Simulation summary

Within DFT-r2SCAN, Zr$_{3}$Fe$_{8}$Al [R3m] is found to have a magnetic moment of 14.93 μB per formula unit.